Simulation summary

We ran r2SCAN+rVV10 on potassium thioantimonite (P2_13, cubic) and found that its modulus of rigidity (G) is 10.8 GPa, its tensile modulus is 27.3 GPa, its Poisson's ratio σ is 0.27, its crystal density is 2.69 g cm⁻³, its modulus of hydrostatic compression is 19.4 GPa and its elastic anisotropy index Aᵁ is 0.02.
We ran HSE06+D3 on ZnCdSeS (R3m, rhombohedral) and found that its V/N is 23 Å^3/atom.
When ScZr2NiAu2Al3 (Amm2) is calculated with r²SCAN, the colour parameter L* is 77, the CIELAB red-green coordinate a* is 1, the b* is 1 and the C*ab is 2.
We ran r²SCAN on Ge7S5SeTe (R3m, rhombohedral) (remark: doubtful: it relaxed to a cell whose proportions differ from the given one's by over 8%) and found that its V/N is 23 Å^3/atom.
We ran r²SCAN on amorphous Hf0.58Cu0.42 (remark: a learned potential made the glass) and found that its volumetric mass density is 12.2 g cm⁻³.
When Co hopping between interstitial positions in zinc blende ZnS (doubly positive, unpaired electrons: 3) is calculated with r²SCAN (remark: this method missed its lab check), the migration energy for three-dimensional diffusion is 0.67 eV.
When TaTi5C5 (C2/m, monoclinic) is calculated with r2SCAN+DMFT at 600 K with a fixed double counting, paramagnetic, the gap in the paramagnetic DMFT spectral function is 0.0 eV, the mass enhancement m*/m from DFT+DMFT is 1.12, the electronic specific heat coefficient γ per formula unit from dynamical mean-field theory is 9.0 mJ/(mol K²), the highest DMFT-calculated instantaneous local moment along the quantization axis is 1.52 Bohr magnetons and the largest long-lived local moment along one axis in paramagnetic DMFT is 0.11 Bohr magnetons.
We ran r2SCAN+U on NiZnF5 (C2/c, monoclinic) and found that its absolute value of eQV_zz/h at the nickel nucleus is 37.3 MHz and its maximum nickel nuclear quadrupole resonance (NQR) frequency is 18.7 MHz.
We ran r²SCAN on RuScSbO6 (P4_2nm, tetragonal) and found that its energy above hull (E_hull) is 39 meV atom⁻¹, its cohesive energy is 5.39 eV atom⁻¹, its crystal density is 5.86 g cm⁻³ and its heat of formation with spin-orbit effects included is -2.059 eV atom⁻¹.
When RbTmO2 (R-3m) is calculated with r²SCAN, the vibrational contribution to the free energy at 50 K is 45 meV atom⁻¹, the vibrational contribution to the free energy at 100 K is 42 meV atom⁻¹, the vibrational contribution to the free energy at 200 K is 27 meV atom⁻¹, the vibrational contribution to the free energy at 298 K is 3 meV atom⁻¹, the vibrational contribution to the free energy at 600 K is -111 meV atom⁻¹ and the vibrational contribution to the free energy at 1000 K is -320 meV atom⁻¹.
We ran r2SCAN+rVV10 with HSE06 band edges on Pca21 PtGeSe(010) on P63/mmc SrCuAs(10-10) and found that its VBO (PtGeSe − SrCuAs) is -0.91 eV and its CBO (PtGeSe − SrCuAs) is -0.54 eV.
When Ca3Al2N4 (C2/c) is calculated with r²SCAN (remark: without LO-TO splitting), the highest Γ-point phonon frequency is 761 1/cm.
When sodium fluoride (F-43m, cubic) is calculated with r²SCAN, the heat of formation is -2.8 eV atom⁻¹. In the lab, NaF (Fm-3m) shows a formation enthalpy of -135.95 kcal/mol (291 K).
We ran r²SCAN on AlPd4Y5 (P4/mmm, tetragonal) and found that its density of states at the Fermi energy is 0.54 per eV per atom.
We ran r²SCAN on ZnAgCa2F8 (P-1, triclinic) and found that its band-gap shift per unit pressure is 4.2 meV/GPa, its calculated change in band gap per unit volumetric strain is -0.28 eV, its calculated change in the smallest direct energy gap per unit volumetric strain is 2.45 eV, its d ln M/d ln V is 0.09 and its modulus of hydrostatic compression is 66.1 GPa.
When cubic Co2MnGa (100) deposited on orthorhombic CaSnO3 (010) is calculated with r2SCAN+rVV10, the shortest interfacial contact distance is 1.92 angstrom and the interface dipole barrier is 0.08 eV.
When Ni5Cr (P-62m, hexagonal) is calculated with r²SCAN, the plasma energy is 3.15 eV, the square root of the mean-square Fermi velocity is 2.24 ×10⁵ m/s, the ρ·λ is 12.7 ×10⁻¹⁶ Ω m², the minimum plasma frequency is 2.82 eV, the maximum plasma energy ħω_p is 3.30 eV and the resistivity–mean free path product along the best axis is 11.6 ×10⁻¹⁶ Ω m².
We ran r2SCAN + SOC on La2MgFe2 (Cmmm) and found that its Mg orbital moment for magnetization along the b axis is 0.004 Bohr magnetons and its orbital moment μL of Mg for spins parallel to the c axis is 0.001 Bohr magnetons.
We ran r2SCAN+rVV10 on CeLaK2Te4 (P2/m, monoclinic) and found that its energy above hull (E_hull) is 0.0 meV atom⁻¹, its cohesive energy is 4.26 eV atom⁻¹, its crystal density is 4.73 g cm⁻³ and its heat of formation with spin-orbit effects included is -1.699 eV atom⁻¹.
When Pt3La (R-3m, rhombohedral) is calculated with r²SCAN, the avg. Bader charge (La) is 1.64 e and the avg. Bader charge (Pt) is -0.55 e.
When AuRb2O2 (I4/mmm, tetragonal) is calculated with r2SCAN+rVV10, the energy above hull (E_hull) is 37 meV atom⁻¹, the cohesive energy is 3.28 eV atom⁻¹, the crystal density is 5.76 g cm⁻³ and the heat of formation with spin-orbit effects included is -1.058 eV atom⁻¹.
When UTm6O12 (R-3, rhombohedral) (T = 300 K) is calculated with r²SCAN, the a-axis phonon thermal conductivity κph is 4.6 W m⁻¹ K⁻¹, the κph ∥ b is 4.6 W m⁻¹ K⁻¹ and the lattice thermal conductivity along [001] is 6.5 W m⁻¹ K⁻¹.
When SrEuTcH6 (F-43m) is calculated with r²SCAN, the net magnetization is 0.7 Bohr magnetons per atom.
When rubidium dodecahydro-closo-dodecaborate (Fm-3, cubic) is calculated with r²SCAN, the energy above hull (E_hull) is 0.0 meV atom⁻¹, the cohesive energy is 4.41 eV atom⁻¹ and the crystal density is 1.63 g cm⁻³.